Task: estimate the r2SCAN+rVV10 result for Li$_4$PmTm$_3$Te$_8$ (R$\bar{3}$m).
Answer: V/N 28.2 Å³ per atom

Task: estimate the DFT (r2SCAN) result for Ca2Sc2Sn2O (I4/mmm) (remark: metallic, and in good metals electrons carry most of the heat).
Answer: Pugh's ductility index (B/G) 1.49, speed of sound (longitudinal) 5.30 km s⁻¹, shear wave velocity 3.15 km s⁻¹, v$_m$ 3.49 km s⁻¹, θ$_{Debye}$ 365 K and minimum lattice thermal conductivity κ$_{min}$ 0.80 W/(m·K)

Task: estimate the r2SCAN+rVV10 result for a film of SnSe(100) (Pnma) on SnO$_2$(100).
Answer: work of separation W$_{sep}$ 0.55 J/m^2, smallest cross-interface atomic separation 2.16 Å and interface dipole Δ -1.81 eV

Task: estimate the r2SCAN shifted to the HSE06 gap result for Eu2AmTaO6 (P21/c).
Answer: zero-frequency electronic refractive index 2.91, high-frequency dielectric constant ε$_∞$ 8.46, refractive index at 589 nm 1.84, Δn (long-wavelength limit) 0.686, 589 nm birefringence 0.800 and photon energy hν at the 1 per micron onset of direct absorption 1.21 eV

Q: What does DFT (LDA) give for ordered TaAs$_{0.5}$P$_{0.5}$ (Imm2) (periodic 1/1 multilayer) (remark: doubtful: it includes the strain energy of another functional's geometry)?
A: The E$_{form}$ is -0.79 eV atom⁻¹.

Task: estimate the DFT (r2SCAN) result for Li$_2$UHf$_2$Se$_6$ (C2/m).
Answer: U-projected spin moment magnitude from a calculation with spin-orbit coupling 2.33 μ_B, Hf-projected spin moment magnitude from a calculation with spin-orbit coupling 0.20 μ_B and total m$_s$ (with SOC) 3.49 μB per formula unit

Q: What does hybrid DFT (HSE06) give for CoMnO$_4$ (I4$_1$md)?
A: The calculated band gap E$_g$ is 1.04 eV.

Q: What does DFT (r2SCAN) give for NpOsPN (P4/nmm)?
A: The E$_{form}$ is -1.09 eV atom⁻¹.

Q: What does DFT (PBEsol) give for Fe$_5$Ga$_3$ (Cmmm)?
A: The net spin moment is 0.96 μB/atom.

Q: What does DFT (r2SCAN) give for HfZn$_2$Al$_3$ (Cmmm)?
A: The EFG tensor eigenvalue V$_{zz}$ for Hf is -2.10 ×10²¹ V/m², the EFG asymmetry parameter η at the Hf site is 0.33, the magnitude of e²qQ/h at the Hf site is 171 MHz, the highest NQR transition frequency for Hf is 36.3 MHz, the EFG tensor eigenvalue V$_{zz}$ for Zn is -1.59 ×10²¹ V/m² and the EFG asymmetry parameter η at the Zn site is 0.33.

Task: estimate the GW (G₀W₀@r2SCAN) result for LiSr2ReN4 (P21/m).
Answer: calculated smallest valence-to-conduction band separation at the same k-point 3.37 eV, quasiparticle renormalization factor Z at the VBM 0.75, quasi-particle pole strength at the conduction band bottom 0.80, calculated E$_g$ (with SOC) 3.35 eV and calculated minimum direct band gap with spin-orbit coupling 3.37 eV

Q: What does hybrid DFT (HSE06) give for LuYAsSb (R3m) (remark: without LO-TO splitting)?
A: The highest-frequency Γ mode without LO–TO splitting is 185 1/cm.

Q: What does r2SCAN with spin–orbit coupling give for mobile electrons in SrCl$_2$·2H$_2$O (C2/c)?
A: The Seebeck coefficient S at T = 600 K and doping concentration 1e+18 cm⁻³ is -468 μV K⁻¹, the Seebeck coefficient S at T = 600 K and doping concentration 1e+19 cm⁻³ is -274 μV K⁻¹ and the Seebeck coefficient S at T = 600 K and doping concentration 1e+20 cm⁻³ is -106 μV K⁻¹.

Task: estimate the DFT (r2SCAN) result for nickel incorporated on the cobalt sublattice (Ni$_{Co}$) in Fe$_6$CoPt (Pmmm) (site fraction 1/4).
Answer: mean density of states in a window of roughly ±0.4 eV centred on E$_F$ 0.548 states/eV per atom, degree of spin polarisation around E$_F$ -51.57 %, net magnetic moment of the simulation cell (spin only) 77.2 μ_B and maximum local spin moment 3.093 μ_B

Task: estimate the DFT (r2SCAN) result for La$_4$SiN$_2$ (Cmcm).
Answer: interband ε$_2$ averaged over 800–2500 nm 18

Task: estimate the PET-OMAD-S (machine-learned potential) result for B$_6$Sb$_5$P (P31m) (shear strain of +3% between the [11$\bar{2}$0] and [0001] directions).
Answer: E$_{strained}$ − E$_{unstrained}$ 3.035 meV/atom and stress in shear 2.037 GPa

Q: What does DFT (r2SCAN) give for LaGa$_2$ (P6/mmm)?
A: The u$_{rms}$ of La along c at 298 K is 0.079 Å, the u$_{rms}$ of La perpendicular to c at 298 K is 0.084 Å, the u$_{rms}$ of Ga along c at 298 K is 0.145 Å and the u$_{rms}$ of Ga perpendicular to c at 298 K is 0.078 Å.

Q: What does DFT (r2SCAN) give for SrLa$_2$YRu (P4/mmm)?
A: The EFG tensor eigenvalue V$_{zz}$ for Sr is 0.87 ×10²¹ V/m², the EFG asymmetry parameter η at the Sr site is 0.00, the magnitude of e²qQ/h at the Sr site is 6.38 MHz, the highest NQR transition frequency for Sr is 1.06 MHz, the EFG tensor eigenvalue V$_{zz}$ for La is -2.45 ×10²¹ V/m² and the EFG asymmetry parameter η at the La site is 0.43.

Task: estimate the HISS+SOC result for AuInSb2 (P4mm) (remark: doubtful).
Answer: ⟨v$_F$⟩ 10.20 10⁵ m/s

Task: estimate the DFT (r2SCAN) result for IrSbS (Pca2$_1$).
Answer: mean longitudinal optical phonon energy 26 meV

Q: What does DFT (r2SCAN) give for Li$_2$Mo$_3$S$_4$ (P1)?
A: The convex hull distance ΔE$_{hull}$ is 0.0 meV/atom, the cohesive energy (E$_{coh}$) is 4.62 eV atom⁻¹ and the mass per unit volume is 4.81 g/cm^3.

Q: What does r2SCAN+rVV10 with HSE06 band edges give for nitrogen incorporated on the sulfur sublattice (N$_{S}$) in BiScS$_3$ (P2$_1$/m) (Wyckoff site 2e at 0.52, 0.25, 0.36, growth conditions giving the lowest defect formation energy)?
A: The formation energy (charge +3, Fermi level at VBM) is 3.34 eV, the formation energy (charge +2, Fermi level at VBM) is 2.48 eV, the formation energy (charge +1, Fermi level at VBM) is 2.46 eV and the formation energy (charge -1, Fermi level at VBM) is 2.95 eV.

Task: estimate the DFT (r2SCAN) result for LiPr4Ge4 (Pnma).
Answer: 5d-projected local density of states at the Fermi level per eV per praseodymium atom 0.74, 4s-projected local density of states at the Fermi level per eV per germanium atom 0.006 and 4p-projected local density of states at the Fermi level per eV per germanium atom 0.14

Task: estimate the HISS result for Nb$_3$WMo$_4$ (P4/mmm) (remark: without LO-TO splitting).
Answer: highest-frequency Γ mode without LO–TO splitting 282 1/cm